[DFT (PBEsol)] Ti2CdI4 (C2/m, No. 12): average distance from the I site to its 3 nearest neighbors = 2.815 angstrom